Simulation summary

When Fe8Ti3V (R3m, rhombohedral) is calculated with r2SCAN meta-GGA, the unit-cell volume (hexagonal axes, Z = 3) is 472.0 Å³.

We ran HSEsol on Ca4N4Ti (P-1, triclinic) and found that its conventional cell volume (Z = 2) is 274.7 Å³.

We ran GGA-PBEsol on SbSeU (P4/nmm, tetragonal) and found that its cell volume V (Z = 2) is 141.3 Å³ and its volume per atom is 23.56 Å³.

When TiO(SO4) (titanyl sulfate) (Pnma, orthorhombic) is calculated with HSE06 hybrid DFT, the unit cell volume is 382.5 Å³ and the number of formula units Z is 4.